Q: What does r2SCAN meta-GGA give for trigonal O9 Sr4 Ta2 (space group P-3c1, #165)?
A: The mh (∥ ab) is 16 m0.

Q: What does r²SCAN+rVV10 give for BSe2 (space group P21/c)?
A: The mh* along b is 1.3 m0, the effective mass of holes at 3° to the c-axis is 3.2 m0 and the hole mass 3° off the bc-plane normal is 20 m0.

Q: What does r²SCAN+rVV10 give for monoclinic Cs1 Pm1 Se4 Ti1 (space group P2_1/m, #11)?
A: The mh* along b is 0.43 m0, the valence-band hole effective mass at an angle of 2° to a is 2.2 m0 and the hole effective mass at 2 degrees from the direction perpendicular to the ab plane is 7.7 m0.

Task: estimate the r²SCAN+rVV10 result for C6H2CdN2O4 (space group P21/c).
Answer: hole effective mass at 17 degrees from the direction perpendicular to the ab plane 1.8 m0, mh* along b 4.2 m0 and valence-band hole effective mass at an angle of 17° to a 4.4 m0

Q: What does r2SCAN meta-GGA give for orthorhombic Al1 Cu2 O7 Sr2 Y1 (space group Ima2, #46)?
A: The mh* along b is 0.33 m0 and the effective mass of holes in the c direction is 0.51 m0.

Q: What does r2SCAN meta-GGA give for AgGaP2O7 (space group P21/c)?
A: The hole effective mass at 18 degrees from the direction perpendicular to the ab plane is 9.6 m0 and the mh* along b is 19 m0.

Task: estimate the r²SCAN+rVV10 result for triclinic C14H10N2O (space group P-1, #2).
Answer: hole effective mass at 4° from [110] 5.3 m0, hole effective mass at 4° from [1−10] 14 m0 and hole effective mass at 4 degrees from the direction perpendicular to the ab plane 36 m0

Q: What does r2SCAN meta-GGA give for BaSrSn (space group Pnma)?
A: The effective hole mass parallel to a is 0.22 m0, the mh* along b is 0.78 m0 and the effective mass of holes in the c direction is 1.1 m0.

Task: estimate the r2SCAN meta-GGA result for orthorhombic Al1 Li1 Mg2 S4 (space group Pmn2_1, #31).
Answer: effective mass of holes in the c direction 1.3 m0, mh* along b 2.8 m0 and effective hole mass parallel to a 3.5 m0

Q: What does r2SCAN meta-GGA give for orthorhombic Cd1 F5 K1 Rb2 (space group Immm, #71)?
A: The effective hole mass parallel to a is 0.66 m0 and the mh* along b is 17 m0.

Q: What does r2SCAN meta-GGA give for YIn(AsO4)2 (space group I-4m2)?
A: The mh (∥ ab) is 2.8 m0 and the effective mass of holes in the c direction is 5.4 m0.

Task: estimate the r²SCAN+rVV10 result for triclinic C11H15Cl2NO6 (space group P-1, #2).
Answer: valence-band hole effective mass at an angle of 3° to a 2.2 m0 and hole effective mass at 21° from [111] 18 m0

Task: estimate the r2SCAN meta-GGA result for monoclinic I2 O6 Se2 Sr3 (space group C2, #5).
Answer: mh* (⊥ bc plane) 1.4 m0, mh* along b 5.8 m0 and effective mass of holes in the c direction 6.8 m0

Q: What does r²SCAN+rVV10 give for trigonal Br6 Cs1 Ho1 Pb1 (space group P312, #149)?
A: The mh (∥ ab) is 4.4 m0 and the effective mass of holes in the c direction is 10 m0.

Q: What does r²SCAN+rVV10 give for CaAcBiTe (space group R3m)?
A: The mh (∥ ab) is 0.51 m0 and the effective mass of holes in the c direction is 0.64 m0.

Q: What does r²SCAN+rVV10 give for C12H8Cl2CoN4S2 (space group P-1)?
A: The mh* along [1−10] is 1.2 m0.

Q: What does r²SCAN+rVV10 give for triclinic I4 N2 Zr1 (space group P-1, #2)?
A: The effective hole mass parallel to a is 0.35 m0, the effective mass of holes at 10° to the b-axis is 2.5 m0 and the hole effective mass at 10 degrees from the direction perpendicular to the ab plane is 7.3 m0.

Task: estimate the r2SCAN meta-GGA result for monoclinic Ca1 I1 O2 Pu1 (space group P2_1/m, #11).
Answer: mh* along b 22 m0

Task: estimate the r²SCAN+rVV10 result for trigonal K1 Rh1 Te2 (space group P-3m1, #164).
Answer: mh (∥ ab) 1.3 m0 and effective mass of holes in the c direction 3.8 m0

Q: What does r²SCAN+rVV10 give for monoclinic C12H32CaO19 (space group C2, #5)?
A: The mh* along b is 6.2 m0 and the hole effective mass at 7° from [10−1] is 20 m0.

Q: What does r²SCAN+U give for triclinic Co2 Li5 Mn1 O8 (space group P1, #1)?
A: The valence-band hole effective mass at an angle of 10° to a is 6.4 m0, the effective mass of holes at 10° to the c-axis is 11 m0 and the mh* (2° from b*) is 23 m0.

Q: What does r²SCAN+rVV10 give for orthorhombic K2 Li1 Se4 V1 (space group Fddd, #70)?
A: The effective hole mass parallel to a is 0.90 m0 and the mh* along b is 1.1 m0.